First-principles data

r²SCAN run on monoclinic FeAgLiF₆ [Pc, no. 7] finished: largest atomic magnetic moment = 3.91 Bohr magnetons, spontaneous magnetization = 0.43 T, energy of the lowest non-ferromagnetic order relative to the ferromagnetic state = 4 meV per magnetic atom
r2SCAN+rVV10 run on orthorhombic Y(OH)S·H₂O [Pmm2, no. 25] finished: mass density = 3.40 g/cm^3, energy above the convex hull of competing phases = 58 meV per atom, cohesive energy (E_coh) = 4.59 eV per atom
WC run on ceria (CeO₂) [Fm3̄m, no. 225], +0.75% biaxial strain in the (001) plane finished: calculated bandgap energy = 1.9 eV [measured: unstrained CeO2 (cubic, Fm-3m): band gap = 3.2 eV]
r2SCAN+rVV10 fit to orders, Monte Carlo run on MnS [P63/mmc] finished: T_N from exchange constants fitted to spin-configuration energies = 595 K [measured: MnS (Fm-3m): Néel temperature = 165 K (fcc lattice of Mn ions)]
a learned potential, quasi-harmonic to first order, on a structure that the potential relaxed and DFT didn't run on orthorhombic Ga₂Ho [Imma, no. 74] finished: αL (directional avg., 300 K, ML potential) = 14.3 ppm/°C, mean linear thermal expansion coefficient from 300 to 1000 K predicted by a machine-learning potential = 14.7 ppm/°C, Grüneisen γ (300 K, ML potential) = 1.71, αV KT (300 K, ML potential) = 3.48 MPa/K, linear thermal expansion coefficient along the a axis at 300 K from a machine-learning potential = 12.4 ppm/°C, linear thermal expansion coefficient along the b axis at 300 K from a machine-learned potential = 17.7 ppm/°C
HSE run on orthorhombic YLiRb₄O₄ [I222, no. 23] finished: calculated bandgap energy = 4.2 eV
anisotropic Eliashberg theory in PBEsol run on cubic PdRhTiSc [F4̄3m, no. 216] finished: Tc (aniso. Eliashberg) = 6.7 K
GGA-PBE run on monoclinic Sc₂BeMgO₅ [P2/m, no. 10] finished: magnetic moment = 0.0 μB per atom
GGA-PBEsol run on B2NP [Pmc21] finished: lowest optical-branch frequency at the BZ center (negative for an imaginary mode) = 241.8 cm-1
GGA-PBE run on wurtzite AlN [P63mc] finished: calculated bandgap energy = 4.1 eV [measured: band gap = 6.2 eV (2H, direct)]
GLLB-SC run on trigonal HgCd₂S₂Se [P3m1, no. 156] finished: harmonic mean of the directional hole effective masses = 0.204 mₑ
rev-vdW-DF2 run on monoclinic Sn₂PbO₃ [P2₁/m, no. 11], two-dimensional structure, 2 layers finished: energy of cleavage = 0.4 J m⁻²